r2SCAN run on ScAlSi2 (space group P-3m1) finished: average DOS within approximately ±0.2 eV of the Fermi level = 0.233 states/eV per atom, polycrystalline shear modulus in the Voigt-Reuss-Hill approximation = 38.33 GPa, E_Hill = 100.4 GPa, C11 = 150.6 GPa, C12 = 80.68 GPa, C13 = 57.66 GPa
LDA (VWN) run on Mg4ZnGa (space group P4/mmm) finished: average DOS within approximately ±0.2 eV of the Fermi level = 0.392 states/eV per atom
HSE06 run on Ti4MoBi (space group C2/m), (100) surface, 14.3 Å film finished: average DOS within approximately ±0.2 eV of the Fermi level = 0.556 states/eV per atom
PBEsol run on Co3Ga2Al (110) surface (space group P4/mmm, #123), 8.0 Å film finished: average DOS within approximately ±0.2 eV of the Fermi level = 0.792 states/eV per atom